Q: What does PET-OMat-S (machine-learned potential) give for BaCa2Sb2 (P-3m1)?
A: The volume of the unit cell is 198.0 Å³ and the number of formula units Z is 1.

Q: What does r²SCAN+U+rVV10 give for CsIn2TiBr6 (Cm)?
A: The unit cell volume is 660.8 Å³, the number of atoms in the cell is 20 and the volume per atom is 33.04 Å³.